First-principles data

Sr2Ni4GeP3 (P-4m2) was studied in r²SCAN, where its wavelength (dip in reflectance) equals 410 nm and its reflectance (dip in reflectance) equals 25 %.

Within r2SCAN+rVV10, LiBaGaSb2 (I-4m2) is found to have a quadrupole coupling size (Ba) of 3.01 MHz, a highest NQR line (Ba) of 1.50 MHz, a field gradient Vzz (Ga) of 1.12 ×10²¹ V/m², a field gradient's asymmetry (Ga) of 0.00, a quadrupole coupling size (Ga) of 4.62 MHz and a highest NQR line (Ga) of 2.31 MHz.

Within r2SCAN on a learned potential's paths, C vacancy (V(C)) diffusion in tetragonal CeC2 (path: the easiest) is found to have a migration barrier of 2.29 eV.

Within vdW-DF3-opt2, TaNbCuAl3 (R3m) (uniaxial [1-100] strain of +2%) is found to have a lowest optical phonon at the zone centre (negative if imaginary) of 111.6 cm⁻¹.

Within SevenNet-0 (machine-learned potential), Mg2ZrPd (P4/mmm) (remark: doubtful: it relaxed to a cell whose proportions differ from the given one's by over 8%) is found to have an elastic constant C11 of 77.72 GPa, an elastic constant C12 of 79.11 GPa, an elastic constant C13 of 68.52 GPa, an elastic constant C33 of 104.5 GPa and an elastic constant C44 of 32.69 GPa.

Pd12InSb3 (P4/mmm) was studied in r²SCAN, where its interband ε2 (3 eV) equals 11 and its interband ε2 (5 eV) equals 6.6.

the In0.5625Al0.125Ga0.3125P/GaPSb (43.75% Sb) heterojunction (substrate: Al0.0625Ga0.9375As(001)) was studied in HSE06 + SOC, where its electron barrier from the first layer into the second equals 0.161 eV, its hole barrier from the first layer into the second equals -0.815 eV, its calculated first layer's gap equals 2.00 eV and its calculated second layer's gap equals 1.35 eV.

Within r²SCAN, the TbNi4Si (041) surface (Cmmm) (NSP calculation) is found to have a surface energy of 1.98 J/m².

Within GGA-PBEsol, ZrSc2Pt3Zn3 (Amm2) is found to have a volume of 16.9 Å³ per atom.

Within r²SCAN, SmRu2Si2 (I4/mmm) is found to have a plasma frequency of 4.79 eV, a rms Fermi velocity of 5.93 ×10⁵ m/s, a resistivity times mean free path of 13.6 ×10⁻¹⁶ Ω m², a lowest plasma frequency of 4.13 eV, a highest plasma frequency of 5.88 eV and a resistivity times mean free path along best axis of 9.53 ×10⁻¹⁶ Ω m².

Within r2SCAN+rVV10, Pnnm NiSb2(110) on C2/m Y2Si2O7(010) is found to have a shortest distance across of 2.14 Å and an interface dipole of 1.88 eV.

Within GGA-PBEsol, BaSe6 (C2/c) is found to have a density of 5.349 g/cm³, a mean distance to the nearest neighbour of 2.555 Å, a lattice constant a of 9.911 Å, a lattice constant b of 7.284 Å, a lattice constant c of 10.88 Å and a β of the conventional cell of 105.1 °.

Within r²SCAN, Sc4Rh7Sb6 (Im-3m) is found to have a field gradient Vzz (Sc) of 5.92 ×10²¹ V/m², a field gradient's asymmetry (Sc) of 0.00, a quadrupole coupling size (Sc) of 31.5 MHz, a highest NQR line (Sc) of 6.75 MHz, a field gradient Vzz (Sb) of 5.96 ×10²¹ V/m² and a field gradient's asymmetry (Sb) of 0.00.

CoPtNi2Si4 (Pm) (uniaxial [100] strain of +1%) was studied in r²SCAN, where its lattice constant a equals 5.260 Å, its lattice constant b equals 3.337 Å, its lattice constant c equals 5.758 Å, its density equals 7.949 g/cm³, its mean distance to the nearest neighbour equals 2.292 Å and its shortest distance from Co to its first shell of neighbours equals 2.295 Å.

Ag4Zn8Ge (Pmm2) was studied in r²SCAN, where its mean Bader basin volume (Ag) equals 18.5 Å³, its mean Bader basin volume (Zn) equals 14.2 Å³ and its mean Bader basin volume (Ge) equals 23.5 Å³.

C10H8Br2N2Pd (C2/c) was studied in HSE, where its calculated band gap equals 3.07 eV.

Within r2SCAN+rVV10, Fr2AcAgCl6 (Fm-3m) is found to have a band centre from the valence band top (filled shells, Cl 3p) of -2.42 eV.

Within r²SCAN, a neutral Sr-site vacancy in Sr2Au6AgZn (C2/m) (30-site supercell) is found to have a mean outward shift of the defect site's first shell of neighbours of 0.012 Å and a largest shift of a host atom of 0.179 Å.

Within r2SCAN+rVV10, ZnRh2SnO6 (R3) is found to have a calculated band gap of 1.66 eV.

LiBaN (P42/mmc) was studied in GGA-PBEsol, where its lowest optical phonon at the zone centre (negative if imaginary) equals 86.64 cm⁻¹.

Within r²SCAN, scheelite LiYF4 is found to have a rms displacement along one axis at 298 K (Li) of 0.113 Å, a rms displacement along one axis at 298 K (Y) of 0.077 Å and a rms displacement along one axis at 298 K (F) of 0.105 Å.

Hf2Pt2GaBi (P-4m2) was studied in r²SCAN, where its lattice constant a equals 4.461 Å, its lattice constant c equals 6.301 Å, its density equals 13.59 g/cm³ and its mean distance to the nearest neighbour equals 2.718 Å.

beta-NiC2O4 was studied in r2SCAN+U, where its bulk over shear modulus equals 1.46, its longitudinal sound speed equals 6.12 km/s, its transverse sound speed equals 3.66 km/s, its mean sound speed equals 4.05 km/s, its Debye temperature equals 563 K and its minimum lattice thermal conductivity equals 1.6 W/(m K).

Cs3CaCu2F9 (C2) was studied in r2SCAN+U, where its energy above hull equals 24 meV/atom and its density equals 4.92 g/cm³.